| formula | symmetry | theory | k_film(365 nm) | optical constant n of the film at a wavelength of 365 nm |
|---|---|---|---|---|
| Cr2VO6 | P42/mnm | r2SCAN, with independent particles | 1.37 | 2.91 |
| Os2IrAl4 | I4/mmm | r2SCAN, with independent particles | 1.96 | 3.59 |
| La₅IrSe₄ | No. 139 | r2SCAN, with independent particles | 1.14 | 2.54 |
| Fe₂RuTe₃Se₃ | No. 31 | r2SCAN+rVV10 with the gap of HSE06, with independent particles | 2.47 | 3.98 |
| ZnIrTe | No. 216 | r2SCAN+rVV10, with independent particles | 1.45 | 2.26 |
| SrZnSb2 | P4/nmm | r2SCAN+rVV10, with independent particles | 2.70 | 2.99 |
| Na2Sr6Ir | Fm-3m | r2SCAN, with independent particles | 1.56 | 0.99 |
| V₃Si₂O₈ | No. 64 | r2SCAN+U+rVV10 with the gap of HSE06, with independent particles | 0.05 | 1.77 |